Computed values

* Zr3N2 (R-3c, #167): r2SCAN meta-GGA crystallographic density Dx 6.93 g/cc, signed distance to the hull of all other phases (positive above) 31 meV/atom, crystal binding energy relative to isolated atoms 6.91 eV per atom, N(EF) 0.38 per eV per atom
* Sc6RhIr5 (Cmmm, #65): r2SCAN meta-GGA cell volume per atom 17 Å^3/atom
* barium rhenium hydride (BaReH9) (Cmcm, #63): r2SCAN meta-GGA hole effective mass along the b axis 0.76 m_e, hole mass parallel to the c-axis 1.5 m_e, mh* along a 1.7 m_e
* cubic Sr2ZnMoO6: r2SCAN shifted to the HSE06 gap refractive index extrapolated to infinite wavelength 2.20, optical dielectric constant 4.86, refractive index at a wavelength of 589 nm 2.30, constringence 17, direct absorption onset at α = 1 μm⁻¹ 3.68 eV, calculated energy difference ΔE (absorption onset minus band gap) 0.14 eV
* orthorhombic SrGd2O4(100) covered by trigonal MgBr2(0001): r2SCAN+rVV10 separation work 0.215 J/m², d_min (film–substrate) 3.13 Å, interface dipole barrier 0.0859 eV
* ordered Rb1.5KLi0.5As (R-3m, #166): HSE06 hybrid DFT C33 34.63 GPa, C44 3.72 GPa, Poisson's ratio νH in the Hill approximation 0.294, aggregate compressional wave velocity VP 2.866 km s⁻¹, transverse wave speed cT in a polycrystalline solid 1.549 km s⁻¹, Debye temperature from elastic constants 157.8 K
* CsCrSO6 (P312, #149): mBEEF net spin moment 0.1 μB/atom
* ZrZn (Pm-3m, #221): r2SCAN + spin-orbit coupling (remark: The undoped crystal's own electrons and holes change the coefficient by 10 μV/K or more up to 10²¹ per cm³ at 300 K, up to 10²¹ at 600 K and up to 10²¹ at 900 K, and the second set's often at heavier doping and lower temperature too. Those values hang on the overlap, and on giving electrons and holes the same relaxation time. HSE06 gives these bands no gap) intrinsic S at 300 K 19 μV/K, intrinsic S at 600 K 14 μV/K, intrinsic S at 900 K 5 μV/K
* As2Se2S (C2/m, #12): HSE06 + spin-orbit coupling intrinsic σ/τ at 600 K 0.00029 ×10¹⁸ per Ω m s, intrinsic σ/τ at 900 K 0.017 ×10¹⁸ per Ω m s
* Sc3Co2Ge3 (Cmcm, #63), wavelength: 633, thickness: 10: DFT (PBEsol) minimum principal-axis plasma energy ħω_p,min 1.85 eV, ratio of the second-largest to the largest principal plasma energy 0.70, reflectivity at 633 nm 50 %, localized surface plasmon resonance quality factor −ε1/ε2 at 633 nm 0.00, L* colour parameter 74, redness (a*) 4
* LuCo3 (R-3m): DFT (PBE) net spin moment 0.9 μB/atom
* MgMn2Pd9 (P4/mmm): r2SCAN meta-GGA absolute value of eQV_zz/h at the manganese nucleus 0.947 MHz, highest zero-field quadrupole resonance frequency of the Mn nuclei 0.284 MHz